compound	symmetry	system	functional	remark	result
Cu4InGaAl2S8	Amm2	uniaxial [100] strain of +1%	DFT (PBEsol)	-	volume 19.0 Å³ per atom
Y2InAs (yttrium indium arsenide)	Cmcm	-	r²SCAN+rVV10	-	resistivity times mean free path along worst axis 76.8 ×10⁻¹⁶ Ω m²
Ga2AlP2As	I4/mmm	-	DFT (r2SCAN)	-	density of states within about 0.2 eV of the Fermi level 0.469 states/eV per atom
Mg3Y2Hf intermetallic	P4/mmm	-	MACE-MPA-0 (machine-learned potential)	-	bulk modulus 48 GPa
C9H17NO6	P21	-	r²SCAN+rVV10	-	electron density of states mass 9.0 m_e; effective density of conduction states at 300 K 6.8e+20 per cm³; distance to the next conduction band 0.00 eV; hole mass 7.7 m_e; hole density of states mass 10 m_e; effective density of valence states at 300 K 8.3e+20 per cm³
Ti3Ir2Pt intermetallic	P4/mmm	-	DFT (r2SCAN)	-	magnetic moment 0.00 μB per atom
Ti2N2S	P63/mmc	-	DFT (r2SCAN)	-	colour CIELAB (L*) 71; colour CIELAB (a*) 0.00; colour CIELAB (b*) -1; colour CIELAB (C*) 1
Zr8C4O	P-4m2	-	DFT (r2SCAN)	-	states at the Fermi level per eV per atom of its element (Zr 4d) 0.59; states at the Fermi level per eV per atom of its element (C 2p) 0.11; states at the Fermi level per eV per atom of its element (O 2p) 0.085
Ba2GeTe2F2	P-4m2	-	DFT (r2SCAN)	-	refractive indices for light polarised (across c) 2.682; refractive indices for light polarised (along c) 2.238
PbGe2SSe2	Imm2	-	DFT (PBEsol)	-	formation energy -0.31 eV per atom
C4H2N5O6Rb	Pc	-	r²SCAN+rVV10	-	electron density of states mass 31 m_e; effective density of conduction states at 300 K 4.4e+21 per cm³; distance to the next conduction band 0.00 eV; hole mass 14 m_e; hole density of states mass 9.4 m_e; effective density of valence states at 300 K 7.2e+20 per cm³
Bi2Se2S	Pnma	Se_i, at the chemical potential limit most favorable to the defect	r²SCAN+rVV10 with HSE06 band edges	-	formation energy with Fermi level at valence band top (charge +2) -0.03 eV; formation energy with Fermi level at valence band top (charge +1) 0.81 eV; formation energy with Fermi level at valence band top (charge 0) 1.26 eV; formation energy with Fermi level at valence band top (charge -1) 3.09 eV; formation energy with Fermi level at valence band top (charge -2) 4.12 eV
Cd2ScSbO6	R3	-	DFT (r2SCAN)	-	electrons per atom (filled shells, Sb 5p) 1.1; band centre from the valence band top (filled shells, Sb 5p) -4.36 eV; electrons per atom (filled shells, O 2p) 5.1; band centre from the valence band top (filled shells, O 2p) -2.12 eV
HfTiSe4	C2/m	on the lattice of HfSnSe4	r²SCAN+rVV10	-	computed smallest direct gap 0.280 eV
KAlSi3O8	P-1	holes	r²SCAN with spin–orbit coupling	The holes are so heavy that they may hop rather than move in bands, which the calculation assumes	Seebeck coefficient at 300 K (doping 1e+18 per cm³) 726 μV/K; Seebeck coefficient at 300 K (doping 1e+19 per cm³) 528 μV/K; Seebeck coefficient at 300 K (doping 1e+20 per cm³) 329 μV/K; Seebeck coefficient at 300 K (doping 1e+21 per cm³) 129 μV/K
NaBiO3 (sodium bismuth oxide)	C2/m	nonmagnetic calculation	r²SCAN+rVV10	-	formation energy -1.29 eV per atom
La4IrO7 (lanthanum iridium oxide)	C2/m	uniaxial [010] strain of -4.5%	DFT (r2SCAN)	-	volume 15.3 Å³ per atom
CoNi2InSb (cobalt nickel indium antimonide)	P-6m2	-	PBEsol+DMFT	-	largest lasting moment of a d shell in the paramagnet 0.233 μB; largest instantaneous moment of a d shell 1.341 μB; mass enhancement of the quasiparticles 1.468
CaSn3Te4 (calcium tin telluride)	Pm-3m	-	PET-OMAD-S (machine-learned potential)	-	formation energy -0.63 eV per atom
NiGaGe (nickel gallium germanide)	F-43m	-	DFT (r2SCAN)	-	shear modulus 46 GPa; Young's modulus 121 GPa
YHf2N3 (yttrium hafnium nitride)	I4/mmm	-	PET-MAD-S 1.6 (machine-learned potential)	-	shear modulus (Hill average) 147.0 GPa; Young's modulus (Hill average) 354.3 GPa; elastic constant C11 381.4 GPa; elastic constant C12 154.2 GPa; elastic constant C13 69.33 GPa; elastic constant C33 451.4 GPa
C22H18Cr2HgO10	P-1	-	r²SCAN+rVV10	-	energy above hull 313 meV/atom; cohesive energy 5.06 eV/atom; density 2.23 g/cm³; formation energy with spin-orbit coupling -0.374 eV/atom
Zr5Fe2 intermetallic	C2/c	-	DFT (r2SCAN)	-	bulk modulus 94 GPa
Y2MnN3 (yttrium manganese nitride)	Immm	-	DFT (r2SCAN)	-	energy above hull 28 meV/atom; cohesive energy 5.78 eV/atom; density 5.92 g/cm³
Ba3Sb2O	Cmcm	-	r²SCAN+rVV10	-	mean Bader basin volume (Ba) 28.7 Å³; mean Bader basin volume (Sb) 49.4 Å³; mean Bader basin volume (O) 17.3 Å³
AlB2N3	Cm	under an applied pressure of 2.5 GPa	HSE06+BSE	-	binding energy of the lowest direct exciton 0.369 eV; energy of the lowest bright exciton 4.224 eV; refractive index at 589 nm with excitons 2.304
RbSrSbS4	P21/m	-	r²SCAN+rVV10	-	energy above hull 14 meV/atom; cohesive energy 3.77 eV/atom; density 3.38 g/cm³; formation energy with spin-orbit coupling -1.211 eV/atom
Hg3Tl2S2	Cmmm	-	r²SCAN+rVV10	-	formation energy -0.16 eV per atom
Ba2CePaP4 (barium cerium protactinium phosphide)	P2/m	-	r²SCAN+rVV10	-	magnetisation 0.044 T; spin polarisation at Fermi level 71 %
AgTeSe2	I4/mmm	-	DFT (r2SCAN)	-	absorption of a small sphere in water (400 to 700 nm) 41 μm²/μm³; absorption of a small sphere in water (700 to 1350 nm) 1.1 μm²/μm³
Cs2AcBiS4 (cesium actinium bismuth sulfide)	P2/m	-	r²SCAN+rVV10	-	electron effective mass 0.42 electron masses
β-HfNBr	R-3m	electrons	r²SCAN with spin–orbit coupling	-	highest power factor over relaxation time (300 K) 13 ×10¹⁰ W/(m K² s); highest power factor over relaxation time (600 K) 25 ×10¹⁰ W/(m K² s); highest power factor over relaxation time (900 K) 38 ×10¹⁰ W/(m K² s)